Compound	Symmetry	Method	Unit cell volume (24 atoms) [Å³]
Al2Ga2InYP6	Cm, No. 8	MACE-MPA-0 (machine-learned potential)	555.5